Computed values

- AlGe₂Te₅Zn (space group P3m1): r2SCAN+rVV10 net magnetization 0.0 μB/atom
- Co₃Si (space group P6₃/mmc): DFT-r2SCAN net magnetization 1.0 μB/atom
- BiAlRuTe5 (space group Pmn21): r2SCAN+rVV10 net magnetization 0.0 μB/atom
- AlCuMgNi (space group F4̄3m), cell parameters taken from MgPtNiAl: DFT (LDA) net magnetization 0.0 μB/atom